Calculated properties

r2SCAN+rVV10 predicts that Cs2YNi4Ge4 (I4/mmm) has a unit cell volume (Z = 2) of 551.8 Å³. DFT (r2SCAN) predicts that LiGaCl4 (I-4) has a unit cell volume (12 atoms) of 323.9 Å³ and a volume per atom of 26.99 Å³. r2SCAN+U gives orthorhombic CuGeO3 (Pmma) a unit cell volume of 120.7 Å³, a number of atoms in the cell of 10 and a volume per atom of 12.07 Å³. PET-OMat-S (machine-learned potential) predicts that NbGeAs (P4/nmm) has a unit cell volume of 103.8 Å³ and a number of atoms in the cell of 6. PET-OMat-S+D3(BJ) (machine-learned potential) predicts that monoclinic AlNbO4 (C2/m) has a unit cell volume (Z = 4) of 288.8 Å³. MS-B86bl predicts that AgInGeS4 (I-4) has a unit cell volume of 360.3 Å³ and a number of atoms in the cell of 14. DFT (r2SCAN) gives TaAsO5 (P-1) a unit cell volume of 147.3 Å³ and a number of atoms in the cell of 14. PET-OMat-S+D3(BJ) (machine-learned potential) gives bromoform (CHBr3) (P63) a unit cell volume of 240.9 Å³ and a number of atoms in the cell of 10. PET-MAD-S 1.6 (machine-learned potential) predicts that Rb2Al2SiGe (Amm2) has a unit cell volume of 364.6 Å³ and a number of formula units Z of 2. PET-OMat-S (machine-learned potential) predicts that CdIn2 (Fm-3m) has a unit cell volume of 342.5 Å³ and a number of atoms in the cell of 12. PET-OMat-S (machine-learned potential) predicts that Pt5In (P-62m) has a unit cell volume of 98.23 Å³ and a number of atoms in the cell of 6. DFT (r2SCAN) gives ThFe2P2 (I4/mmm) a unit cell volume (Z = 2) of 153.3 Å³. DFT (r2SCAN) gives Mg2B2O5 (P-1) a unit cell volume of 170.6 Å³ and a number of formula units Z of 2. DFT (r2SCAN) gives La2InTe (R-3m) a unit cell volume (hexagonal axes) of 420.3 Å³ and a number of formula units Z of 3. MACE-MPA-0 (machine-learned potential) predicts that beta-TaNO (P21/c) has a unit cell volume (Z = 4) of 130.4 Å³. DFT (r2SCAN) gives ScCu2O4 (I41/a) a unit cell volume of 277.7 Å³ and a number of formula units Z of 4.